DFT results

Within DFT (r2SCAN), CsAu₂F₇ in No. 15 is found to have a calculated minimum direct energy gap of 2.43 eV and a calculated Eg^SOC of 2.27 eV.

C16H12Cl2CoN8 in P-1 was studied in r2SCAN+rVV10, where its calculated minimum direct energy gap equals 1.36 eV.

Bi2FeTiO6 in P1 was studied in hybrid DFT (HSE06), where its calculated minimum direct energy gap equals 2.32 eV and its calculated Eg^SOC equals 1.83 eV.

KSr₂PuBr₈ in No. 10 was studied in r2SCAN+U, where its calculated minimum direct energy gap equals 1.99 eV and its calculated Eg^SOC equals 1.87 eV.

Experimentally, B4C (R-3m) has a band gap of 2.09 eV (optical measurements). rhombohedral B₄C was studied in GW (G0W0@r2SCAN), where its calculated minimum direct energy gap equals 2.68 eV, its quasiparticle residue at the top of the valence band equals 0.79 and its quasiparticle weight at the conduction band minimum equals 0.78.

Ca2(CN2)Cl2 in C2/m was studied in DFT (r2SCAN), where its calculated minimum direct energy gap equals 5.18 eV.

C₂H₉AgN₂O₂ in No. 14 was studied in hybrid DFT (HSE06), where its calculated minimum direct energy gap equals 4.52 eV and its calculated Eg^SOC equals 4.51 eV.

Within hybrid DFT (HSE06), Ba₃TeS₂ in No. 164 is found to have a calculated minimum direct energy gap of 2.64 eV, a calculated Eg^SOC of 2.04 eV and a calculated lowest direct bandgap including spin-orbit interaction of 2.53 eV.

CO2 in R-3m was studied in hybrid DFT (HSE06), where its calculated minimum direct energy gap equals 9.10 eV.

ZnBeSeS in No. 160 was studied in hybrid DFT (HSE06), where its calculated minimum direct energy gap equals 3.99 eV.

Within hybrid DFT (HSE06), Cs₂KSrPb₂Po(CO₃)₂F₃ in No. 156 is found to have a calculated minimum direct energy gap of 1.72 eV.

Within r2SCAN+rVV10, ThSnI₆ in No. 163 is found to have a calculated minimum direct energy gap of 2.31 eV and a calculated Eg^SOC of 1.93 eV.

Within hybrid DFT (HSE06), CoPtGa₂O₆ in No. 73 is found to have a calculated minimum direct energy gap of 2.69 eV and a mass per unit volume of 7.85 g cm⁻³.

Within hybrid DFT (HSE06), PbTb₂I₂ in No. 164 (remark: 4f levels left out) is found to have a calculated minimum direct energy gap of 0.80 eV.

BiIrS in No. 198 was studied in GW (G0W0@r2SCAN), where its calculated minimum direct energy gap equals 1.57 eV, its quasiparticle residue at the top of the valence band equals 0.77, its quasiparticle weight at the conduction band minimum equals 0.77, its calculated Eg^SOC equals 1.08 eV and its calculated lowest direct bandgap including spin-orbit interaction equals 1.38 eV.

Within hybrid DFT (HSE06), TmSI in No. 59 (remark: 4f levels left out) is found to have a calculated minimum direct energy gap of 3.46 eV, a calculated Eg^SOC of 3.27 eV and a calculated lowest direct bandgap including spin-orbit interaction of 3.27 eV.

Within hybrid DFT (HSE06), K₅PuO₆ in No. 12 is found to have a calculated minimum direct energy gap of 3.56 eV.

Hg2Sb3Br in C2/c was studied in hybrid DFT (HSE06), where its calculated minimum direct energy gap equals 1.47 eV, its calculated Eg^SOC equals 1.22 eV and its calculated lowest direct bandgap including spin-orbit interaction equals 1.46 eV.

C₁₅H₁₁NO₄S in No. 2 was studied in hybrid DFT (HSE06), where its calculated minimum direct energy gap equals 3.63 eV and its calculated Eg^SOC equals 3.56 eV.

Within hybrid DFT (HSE06), RbAlSe₂ in No. 70 is found to have a calculated minimum direct energy gap of 3.58 eV and a calculated Eg^SOC of 3.58 eV.

Zn₄OF₆ in No. 137 was studied in hybrid DFT (HSE06), where its calculated minimum direct energy gap equals 5.27 eV and its calculated Eg^SOC equals 5.18 eV.

Within r2SCAN+rVV10, C28H16Br4N4 in P-1 is found to have a calculated minimum direct energy gap of 2.09 eV.

Tl₂In₁₀Sn₃Te₁₉ in No. 5 was studied in hybrid DFT (HSE06), where its calculated minimum direct energy gap equals 1.53 eV.

C13H8Br2ClNO in P-1 was studied in hybrid DFT (HSE06), where its calculated minimum direct energy gap equals 2.97 eV and its calculated Eg^SOC equals 2.91 eV.

Within hybrid DFT (HSE06), Tl₂AgAl₃F₁₂ in No. 166 is found to have a calculated minimum direct energy gap of 5.66 eV, a calculated Eg^SOC of 5.36 eV and a calculated lowest direct bandgap including spin-orbit interaction of 5.38 eV.

double half-Heusler Ti₂FeNiSb₂ was studied in hybrid DFT (HSE06), where its calculated minimum direct energy gap equals 1.36 eV, its calculated Eg^SOC equals 1.02 eV and its calculated lowest direct bandgap including spin-orbit interaction equals 1.34 eV.

CuPdTeO6 in C2/c was studied in DFT (r2SCAN), where its calculated minimum direct energy gap equals 0.82 eV and its calculated Eg^SOC equals 0.70 eV.

Ra₂LaSbO₆ in No. 225 was studied in hybrid DFT (HSE06), where its calculated minimum direct energy gap equals 5.47 eV, its calculated Eg^SOC equals 5.47 eV and its calculated lowest direct bandgap including spin-orbit interaction equals 5.47 eV.

RbNaNpF₆ in No. 163 was studied in DFT (r2SCAN), where its calculated minimum direct energy gap equals 2.05 eV and its calculated Eg^SOC equals 1.95 eV.

RaZn(CO3)F2 in P63/m was studied in DFT (r2SCAN), where its calculated minimum direct energy gap equals 5.48 eV and its calculated Eg^SOC equals 5.48 eV.

W₅O₂N₆ in No. 194 was studied in hybrid DFT (HSE06), where its calculated minimum direct energy gap equals 0.28 eV, its mass per unit volume equals 12.19 g cm⁻³ and its decomposition energy (negative if stable) equals 1 meV per atom.

Tl₂(SeO₃)₃ in No. 14 was studied in hybrid DFT (HSE06), where its calculated minimum direct energy gap equals 3.75 eV, its calculated Eg^SOC equals 3.72 eV and its calculated lowest direct bandgap including spin-orbit interaction equals 3.75 eV.